First-principles data

With DFT (r2SCAN), we obtain for Sr3Pd2O6 (C2/c) (at 300 K) a phonon frequency at which cumulative κ_lat reaches 50% of the total of 63 cm^-1 and a phonon frequency at which cumulative κ_lat reaches 90% of the total of 161 cm^-1.
With DFT (r2SCAN), we obtain for Zr3O3N2 (Cm, No. 8) (at a temperature of 600 K) a phonon frequency at which cumulative κ_lat reaches 50% of the total of 69 cm^-1 and a phonon frequency at which cumulative κ_lat reaches 90% of the total of 217 cm^-1.
With DFT (r2SCAN), we obtain for antiperovskite Mg3BiN (at a temperature of 600 K) a phonon frequency at which cumulative κ_lat reaches 50% of the total of 62 cm^-1 and a phonon frequency at which cumulative κ_lat reaches 90% of the total of 295 cm^-1.
Calculations on rock-salt TiN (Fm-3m) (at 300 K) with DFT (r2SCAN) yield a phonon frequency at which cumulative κ_lat reaches 50% of the total of 165 cm^-1 and a phonon frequency at which cumulative κ_lat reaches 90% of the total of 214 cm^-1.
Calculations on copper aluminum chromium sulfide (CuAlCr4S8) (F-43m, No. 216) (at a temperature of 300 K) with DFT (r2SCAN) yield a phonon frequency at which cumulative κ_lat reaches 50% of the total of 47 cm^-1 and a phonon frequency at which cumulative κ_lat reaches 90% of the total of 109 cm^-1.
Calculations on O3-NaScO2 (at a temperature of 300 K) with DFT (r2SCAN) yield a phonon frequency at which cumulative κ_lat reaches 50% of the total of 137 cm^-1 and a phonon frequency at which cumulative κ_lat reaches 90% of the total of 314 cm^-1.
With DFT (r2SCAN), we obtain for Ni2Si (Pnma) (at 600 K) a phonon frequency at which cumulative κ_lat reaches 50% of the total of 83 cm^-1 and a phonon frequency at which cumulative κ_lat reaches 90% of the total of 199 cm^-1.
Calculations on wurtzite MnO (at a temperature of 300 K) with r²SCAN+U yield a phonon frequency at which cumulative κ_lat reaches 50% of the total of 75 cm^-1 and a phonon frequency at which cumulative κ_lat reaches 90% of the total of 138 cm^-1.
With DFT (r2SCAN), we obtain for BaSrAg2Se2F2 (P4mm, No. 99) (at a temperature of 300 K) a phonon frequency at which cumulative κ_lat reaches 50% of the total of 50 cm^-1 and a phonon frequency at which cumulative κ_lat reaches 90% of the total of 246 cm^-1.
With DFT (r2SCAN), we obtain for AgAlGeO4 (I-4, No. 82) (at a temperature of 300 K) a phonon frequency at which cumulative κ_lat reaches 50% of the total of 42 cm^-1 and a phonon frequency at which cumulative κ_lat reaches 90% of the total of 265 cm^-1.
With r²SCAN+U, we obtain for BaV(PO4)2 (C2/m, No. 12) (at a temperature of 300 K) a phonon frequency at which cumulative κ_lat reaches 50% of the total of 101 cm^-1 and a phonon frequency at which cumulative κ_lat reaches 90% of the total of 372 cm^-1.
With DFT (r2SCAN), we obtain for BeGeAsP (I212121, No. 24) (at a temperature of 600 K) a phonon frequency at which cumulative κ_lat reaches 50% of the total of 68 cm^-1 and a phonon frequency at which cumulative κ_lat reaches 90% of the total of 111 cm^-1.
Calculations on strontium iron oxide (Sr2FeO3) (Immm, No. 71) (at a temperature of 600 K) with r²SCAN+U yield a phonon frequency at which cumulative κ_lat reaches 50% of the total of 79 cm^-1 and a phonon frequency at which cumulative κ_lat reaches 90% of the total of 237 cm^-1.
Calculations on potassium sodium gold oxide (KNa2AuO2) (Pnnm, No. 58) (at a temperature of 300 K) with DFT (r2SCAN) yield a phonon frequency at which cumulative κ_lat reaches 50% of the total of 45 cm^-1 and a phonon frequency at which cumulative κ_lat reaches 90% of the total of 181 cm^-1.
Calculations on cobalt rhodium oxide (Co5RhO8) (R-3m, No. 166) (at a temperature of 300 K) with r²SCAN+U yield a phonon frequency at which cumulative κ_lat reaches 50% of the total of 92 cm^-1 and a phonon frequency at which cumulative κ_lat reaches 90% of the total of 230 cm^-1.
Calculations on Sr3Ta2O8 (C2/c) (at 300 K) with DFT (r2SCAN) yield a phonon frequency at which cumulative κ_lat reaches 50% of the total of 43 cm^-1 and a phonon frequency at which cumulative κ_lat reaches 90% of the total of 115 cm^-1.
With DFT (r2SCAN), we obtain for calcium niobium oxide (Ca2Nb2O7) (P21, No. 4) (at a temperature of 300 K) a phonon frequency at which cumulative κ_lat reaches 50% of the total of 58 cm^-1 and a phonon frequency at which cumulative κ_lat reaches 90% of the total of 206 cm^-1.
Calculations on strontium magnesium oxide (SrMg2O3) (Immm, No. 71) (at a temperature of 600 K) with DFT (r2SCAN) yield a phonon frequency at which cumulative κ_lat reaches 50% of the total of 130 cm^-1 and a phonon frequency at which cumulative κ_lat reaches 90% of the total of 430 cm^-1.
With DFT (r2SCAN), we obtain for K2CdP2O7 (C2/c, No. 15) (at a temperature of 300 K) a phonon frequency at which cumulative κ_lat reaches 50% of the total of 58 cm^-1.
With r²SCAN+rVV10, we obtain for Sr6N2Te3 (I4/mmm, No. 139) (at a temperature of 600 K) a phonon frequency at which cumulative κ_lat reaches 50% of the total of 53 cm^-1 and a phonon frequency at which cumulative κ_lat reaches 90% of the total of 323 cm^-1.
With DFT (r2SCAN), we obtain for barium magnesium copper phosphide (Ba3Mg2Cu2P4) (P-3m1, No. 164) (at a temperature of 600 K) a phonon frequency at which cumulative κ_lat reaches 50% of the total of 64 cm^-1 and a phonon frequency at which cumulative κ_lat reaches 90% of the total of 206 cm^-1.
With DFT (r2SCAN), we obtain for xenotime-type ScPO4 (at a temperature of 300 K) a phonon frequency at which cumulative κ_lat reaches 50% of the total of 126 cm^-1 and a phonon frequency at which cumulative κ_lat reaches 90% of the total of 290 cm^-1.
Calculations on Ba2TeS (P63/mmc, No. 194) (at a temperature of 300 K) with r²SCAN+rVV10 yield a phonon frequency at which cumulative κ_lat reaches 50% of the total of 44 cm^-1 and a phonon frequency at which cumulative κ_lat reaches 90% of the total of 87 cm^-1.
Calculations on B19 VPt (Pmma) (at 300 K) with DFT (r2SCAN) yield a phonon frequency at which cumulative κ_lat reaches 50% of the total of 82 cm^-1 and a phonon frequency at which cumulative κ_lat reaches 90% of the total of 177 cm^-1.
With DFT (r2SCAN), we obtain for La3SbN2 (Pmmn) (at 600 K) a phonon frequency at which cumulative κ_lat reaches 50% of the total of 59 cm^-1 and a phonon frequency at which cumulative κ_lat reaches 90% of the total of 184 cm^-1.
Calculations on β-Er2Si2O7 (at a temperature of 300 K) with DFT (r2SCAN) yield a phonon frequency at which cumulative κ_lat reaches 50% of the total of 60 cm^-1 and a phonon frequency at which cumulative κ_lat reaches 90% of the total of 174 cm^-1.
Calculations on bismuth ruthenium telluride (BiRuTe) (P21/c, No. 14) (at a temperature of 600 K) with DFT (r2SCAN) yield a phonon frequency at which cumulative κ_lat reaches 50% of the total of 47 cm^-1 and a phonon frequency at which cumulative κ_lat reaches 90% of the total of 92 cm^-1.
Calculations on palladium titanium oxide (PdTiO4) (Cmmm, No. 65) (at a temperature of 600 K) with DFT (r2SCAN) yield a phonon frequency at which cumulative κ_lat reaches 50% of the total of 125 cm^-1 and a phonon frequency at which cumulative κ_lat reaches 90% of the total of 304 cm^-1.
Calculations on PrMnGeO5 (P-1) (at 600 K) with r²SCAN+U yield a phonon frequency at which cumulative κ_lat reaches 50% of the total of 57 cm^-1 and a phonon frequency at which cumulative κ_lat reaches 90% of the total of 263 cm^-1.
With r²SCAN+rVV10, we obtain for Hf2Se3S (P-3m1) (at 300 K) a phonon frequency at which cumulative κ_lat reaches 50% of the total of 31 cm^-1 and a phonon frequency at which cumulative κ_lat reaches 90% of the total of 91 cm^-1.
Calculations on ZnAlON (Pca21) (at 300 K) with DFT (r2SCAN) yield a phonon frequency at which cumulative κ_lat reaches 50% of the total of 66 cm^-1 and a phonon frequency at which cumulative κ_lat reaches 90% of the total of 161 cm^-1.
Calculations on AsSeI (P21/c, No. 14) (at a temperature of 600 K) with r²SCAN+rVV10 yield a phonon frequency at which cumulative κ_lat reaches 50% of the total of 30 cm^-1 and a phonon frequency at which cumulative κ_lat reaches 90% of the total of 69 cm^-1.